Computed values

Task: estimate the r2SCAN result for ferroelectric lithium niobate (R3c, no. 161) (remark: signs depend on the cell's orientation).
Answer: NLO coefficient d33 -23.4 pm/V, NLO coefficient d31 -6.72 pm/V and NLO coefficient d22 -0.76 pm/V

Q: What does r2SCAN give for Mg$_2$GaSbN$_4$ (Pmn2$_1$, no. 31) (remark: signs depend on the cell's orientation)?
A: The NLO coefficient d32 is 2.02 pm/V, the NLO coefficient d33 is 0.07 pm/V and the NLO coefficient d31 is 0.02 pm/V.

Task: estimate the r2SCAN result for BaSr$_2$CaSb$_2$O (I4mm, no. 107) (remark: signs depend on the cell's orientation).
Answer: NLO coefficient d33 -16.8 pm/V and NLO coefficient d31 11.7 pm/V

Q: What does r2SCAN give for indium sulfide (Cmc2$_1$, no. 36) (remark: signs depend on the cell's orientation)?
A: The NLO coefficient d33 is 7.84 pm/V, the NLO coefficient d32 is -7.02 pm/V and the NLO coefficient d31 is -0.56 pm/V.